trigonal LaRhPdSn in P-3m1, trigonal / r²SCAN / energy above the hull (EAH): 43 meV per atom / crystal binding energy relative to isolated atoms: 5.00 eV/atom / electronic DOS g(E_F): 0.63 per eV per atom / bare Sommerfeld coefficient: 5.96 mJ/(mol K²) / mass density: 8.92 g/cm³ / heat of formation with spin-orbit effects included: -0.819 eV/atom
Sc4WRu5 in P4/mmm / r²SCAN / energy above the hull (EAH): 70 meV per atom / crystal binding energy relative to isolated atoms: 6.04 eV/atom / electronic DOS g(E_F): 0.49 per eV per atom / bare Sommerfeld coefficient: 11.6 mJ/(mol K²) / mass density: 9.02 g/cm³ / heat of formation with spin-orbit effects included: -0.482 eV/atom
orthorhombic NiPtZn2 in Pmmn, orthorhombic / r²SCAN / energy above the hull (EAH): 27 meV per atom / crystal binding energy relative to isolated atoms: 3.75 eV/atom / electronic DOS g(E_F): 0.34 per eV per atom / bare Sommerfeld coefficient: 3.24 mJ/(mol K²) / mass density: 12.28 g/cm³ / heat of formation with spin-orbit effects included: -0.412 eV/atom
orthorhombic AgGe2SiP4 in Fmm2, orthorhombic / r²SCAN / energy above the hull (EAH): 72 meV per atom / crystal binding energy relative to isolated atoms: 3.62 eV/atom / electronic DOS g(E_F): 0.17 per eV per atom / bare Sommerfeld coefficient: 3.12 mJ/(mol K²) / mass density: 4.14 g/cm³
Zr6FeZn in I4/mmm / r²SCAN / energy above the hull (EAH): 66 meV per atom / crystal binding energy relative to isolated atoms: 5.09 eV/atom / electronic DOS g(E_F): 0.76 per eV per atom / bare Sommerfeld coefficient: 14.40 mJ/(mol K²) / mass density: 6.79 g/cm³
YPt2Al5 in Immm / r²SCAN / energy above the hull (EAH): 86 meV per atom / crystal binding energy relative to isolated atoms: 5.11 eV/atom / electronic DOS g(E_F): 0.26 per eV per atom / bare Sommerfeld coefficient: 4.96 mJ/(mol K²) / mass density: 7.15 g/cm³ / heat of formation with spin-orbit effects included: -0.920 eV/atom
orthorhombic SrAu2Sn in Pnma, orthorhombic / r²SCAN / energy above the hull (EAH): 30 meV per atom / crystal binding energy relative to isolated atoms: 3.61 eV/atom / electronic DOS g(E_F): 0.34 per eV per atom / bare Sommerfeld coefficient: 3.20 mJ/(mol K²) / mass density: 9.96 g/cm³ / heat of formation with spin-orbit effects included: -0.631 eV/atom
orthorhombic Ti2Nb4Ge5 in Ibam, orthorhombic / r²SCAN / energy above the hull (EAH): 13 meV per atom / crystal binding energy relative to isolated atoms: 5.53 eV/atom / electronic DOS g(E_F): 0.45 per eV per atom / bare Sommerfeld coefficient: 11.7 mJ/(mol K²) / mass density: 7.75 g/cm³
monoclinic Ca3Pd7Ge4 in C2/m, monoclinic / r²SCAN / energy above the hull (EAH): 21 meV per atom / crystal binding energy relative to isolated atoms: 4.34 eV/atom / electronic DOS g(E_F): 0.46 per eV per atom / bare Sommerfeld coefficient: 15.3 mJ/(mol K²) / mass density: 7.65 g/cm³
rhombohedral Ca2CoIr3 in R-3m, rhombohedral / r²SCAN / energy above the hull (EAH): 23 meV per atom / crystal binding energy relative to isolated atoms: 5.45 eV/atom / electronic DOS g(E_F): 0.74 per eV per atom / bare Sommerfeld coefficient: 10.50 mJ/(mol K²) / mass density: 11.53 g/cm³ / heat of formation with spin-orbit effects included: -0.407 eV/atom
orthorhombic Y3MgPd3 in Cmcm, orthorhombic / r²SCAN / energy above the hull (EAH): 41 meV per atom / crystal binding energy relative to isolated atoms: 4.55 eV/atom / electronic DOS g(E_F): 0.66 per eV per atom / bare Sommerfeld coefficient: 10.92 mJ/(mol K²) / mass density: 6.53 g/cm³
tetragonal Y2Pd3CuGa4 in P-4m2, tetragonal / r²SCAN / energy above the hull (EAH): 36 meV per atom / crystal binding energy relative to isolated atoms: 4.31 eV/atom / electronic DOS g(E_F): 0.59 per eV per atom / bare Sommerfeld coefficient: 13.9 mJ/(mol K²) / mass density: 7.72 g/cm³
orthorhombic Y11Rh4In9 in Cmmm, orthorhombic / r²SCAN / energy above the hull (EAH): 0.0 meV per atom / crystal binding energy relative to isolated atoms: 4.47 eV/atom / electronic DOS g(E_F): 0.50 per eV per atom / bare Sommerfeld coefficient: 28.6 mJ/(mol K²) / mass density: 6.91 g/cm³
orthorhombic SrZnIn2 in Cmcm, orthorhombic / r²SCAN / energy above the hull (EAH): 46 meV per atom / crystal binding energy relative to isolated atoms: 2.46 eV/atom / electronic DOS g(E_F): 0.38 per eV per atom / bare Sommerfeld coefficient: 3.56 mJ/(mol K²) / mass density: 5.99 g/cm³
La3Ag9Au2 in Immm / r²SCAN / energy above the hull (EAH): 54 meV per atom / crystal binding energy relative to isolated atoms: 3.48 eV/atom / electronic DOS g(E_F): 0.50 per eV per atom / bare Sommerfeld coefficient: 16.7 mJ/(mol K²) / mass density: 9.58 g/cm³ / heat of formation with spin-orbit effects included: -0.306 eV/atom
La4PNS2 in P2/m / r²SCAN / energy above the hull (EAH): 66 meV per atom / crystal binding energy relative to isolated atoms: 5.76 eV/atom / electronic DOS g(E_F): 0.34 per eV per atom / bare Sommerfeld coefficient: 6.40 mJ/(mol K²) / mass density: 5.65 g/cm³
orthorhombic La3Rh2Sn7 in Cmmm, orthorhombic / r²SCAN / energy above the hull (EAH): 1 meV per atom / crystal binding energy relative to isolated atoms: 4.56 eV/atom / electronic DOS g(E_F): 0.52 per eV per atom / bare Sommerfeld coefficient: 14.6 mJ/(mol K²) / mass density: 7.82 g/cm³ / heat of formation with spin-orbit effects included: -0.770 eV/atom
IrPdGe2 in Pmn21 / r²SCAN / energy above the hull (EAH): 0.0 meV per atom / crystal binding energy relative to isolated atoms: 5.16 eV/atom / electronic DOS g(E_F): 0.15 per eV per atom / bare Sommerfeld coefficient: 1.44 mJ/(mol K²) / mass density: 11.68 g/cm³ / heat of formation with spin-orbit effects included: -0.399 eV/atom
tetragonal Nb4VGe3 in I4/mcm, tetragonal / r²SCAN / energy above the hull (EAH): 0.0 meV per atom / crystal binding energy relative to isolated atoms: 5.80 eV/atom / electronic DOS g(E_F): 0.34 per eV per atom / bare Sommerfeld coefficient: 6.32 mJ/(mol K²) / mass density: 8.29 g/cm³
Sr2Pd4CuSi3 in P-4m2 / r²SCAN / energy above the hull (EAH): 46 meV per atom / crystal binding energy relative to isolated atoms: 4.45 eV/atom / electronic DOS g(E_F): 0.48 per eV per atom / bare Sommerfeld coefficient: 11.4 mJ/(mol K²) / mass density: 6.72 g/cm³
cubic Ca12Cu6Ga in Im-3, cubic / r²SCAN / energy above the hull (EAH): 60 meV per atom / crystal binding energy relative to isolated atoms: 2.78 eV/atom / electronic DOS g(E_F): 0.76 per eV per atom / bare Sommerfeld coefficient: 34.2 mJ/(mol K²) / mass density: 2.91 g/cm³
SrPtIn4 in Cmcm / r²SCAN / energy above the hull (EAH): 0.0 meV per atom / crystal binding energy relative to isolated atoms: 3.46 eV/atom / electronic DOS g(E_F): 0.32 per eV per atom / bare Sommerfeld coefficient: 4.56 mJ/(mol K²) / mass density: 8.34 g/cm³ / heat of formation with spin-orbit effects included: -0.609 eV/atom
ScHfPt4In2 in P-6m2 / r²SCAN / energy above the hull (EAH): 50 meV per atom / crystal binding energy relative to isolated atoms: 5.70 eV/atom / electronic DOS g(E_F): 0.55 per eV per atom / bare Sommerfeld coefficient: 10.40 mJ/(mol K²) / mass density: 13.77 g/cm³ / heat of formation with spin-orbit effects included: -0.936 eV/atom
orthorhombic Ba2AgHfSe5 in Cmc21, orthorhombic / r2SCAN+rVV10 / energy above the hull (EAH): 84 meV per atom / crystal binding energy relative to isolated atoms: 4.65 eV/atom / electronic DOS g(E_F): 0.36 per eV per atom / bare Sommerfeld coefficient: 7.74 mJ/(mol K²) / mass density: 6.34 g/cm³ / heat of formation with spin-orbit effects included: -1.562 eV/atom
rhombohedral VNi6 in R-3m, rhombohedral / r²SCAN / energy above the hull (EAH): 117 meV per atom / crystal binding energy relative to isolated atoms: 4.67 eV/atom / electronic DOS g(E_F): 0.92 per eV per atom / bare Sommerfeld coefficient: 15.12 mJ/(mol K²) / mass density: 8.90 g/cm³
orthorhombic Mg6Rh5Pt in Immm, orthorhombic / r²SCAN / energy above the hull (EAH): 0.0 meV per atom / crystal binding energy relative to isolated atoms: 4.15 eV/atom / electronic DOS g(E_F): 0.40 per eV per atom / bare Sommerfeld coefficient: 11.4 mJ/(mol K²) / mass density: 7.99 g/cm³ / heat of formation with spin-orbit effects included: -0.548 eV/atom
tetragonal Fe6IrPt in P4/mmm, tetragonal / r²SCAN / energy above the hull (EAH): 19 meV per atom / crystal binding energy relative to isolated atoms: 5.27 eV/atom / electronic DOS g(E_F): 0.52 per eV per atom / bare Sommerfeld coefficient: 9.84 mJ/(mol K²) / mass density: 11.64 g/cm³ / heat of formation with spin-orbit effects included: -0.164 eV/atom
orthorhombic NiCuAuZn in Pmmm, orthorhombic / r²SCAN / energy above the hull (EAH): 15 meV per atom / crystal binding energy relative to isolated atoms: 3.50 eV/atom / electronic DOS g(E_F): 0.25 per eV per atom / bare Sommerfeld coefficient: 2.32 mJ/(mol K²) / mass density: 12.18 g/cm³ / heat of formation with spin-orbit effects included: -0.153 eV/atom
orthorhombic CoNi5Pd12 in Cmmm, orthorhombic / r²SCAN / energy above the hull (EAH): 4 meV per atom / crystal binding energy relative to isolated atoms: 4.31 eV/atom / electronic DOS g(E_F): 0.82 per eV per atom / bare Sommerfeld coefficient: 34.6 mJ/(mol K²) / mass density: 11 g/cm³
rhombohedral Ta2NbBe9 in R-3m, rhombohedral / r²SCAN / energy above the hull (EAH): 0.0 meV per atom / crystal binding energy relative to isolated atoms: 4.98 eV/atom / electronic DOS g(E_F): 0.25 per eV per atom / bare Sommerfeld coefficient: 7.1 mJ/(mol K²) / mass density: 7.11 g/cm³ / heat of formation with spin-orbit effects included: -0.275 eV/atom
monoclinic Y3Pt2Sn4 in C2/m, monoclinic / r²SCAN / energy above the hull (EAH): 153 meV per atom / crystal binding energy relative to isolated atoms: 4.93 eV/atom / electronic DOS g(E_F): 0.42 per eV per atom / bare Sommerfeld coefficient: 8.91 mJ/(mol K²) / mass density: 8.52 g/cm³ / heat of formation with spin-orbit effects included: -0.837 eV/atom
hexagonal AuZn3 in P63/mmc, hexagonal / r²SCAN / energy above the hull (EAH): 17 meV per atom / crystal binding energy relative to isolated atoms: 2.12 eV/atom / electronic DOS g(E_F): 0.21 per eV per atom / bare Sommerfeld coefficient: 1.96 mJ/(mol K²) / mass density: 11.03 g/cm³ / heat of formation with spin-orbit effects included: -0.173 eV/atom [experiment: AuZn3 (Pm-3n): formation enthalpy -93.8 kJ/mol (298 K)]